When Li2MnBr4 in Cmmm is calculated with r2SCAN+U, the ⟨q_Bader⟩(Li) is 0.92 e, the ⟨q_Bader⟩(Mn) is 1.35 e and the ⟨q_Bader⟩(Br) is -0.80 e.

We ran r2SCAN+rVV10 on scandium(III) telluride in C2/c and found that its Sc 3d orbital occupancy per atom is 1.7, its mean energy of the filled scandium 3d states measured from the valence band edge is -2.65 eV, its Te 5s orbital occupancy per atom is 1.8, its mean energy of the filled tellurium 5s states measured from the valence band edge is -11.08 eV, its Te 5p orbital occupancy per atom is 4.6 and its mean energy of the filled tellurium 5p states measured from the valence band edge is -2.66 eV.